Crystal  Space group  Method  Unit cell volume [Å³]  Number of atoms in the cell  Volume per atom [Å³]
AsSeZr  C2/m  GGA-PBEsol  238.5  12  19.87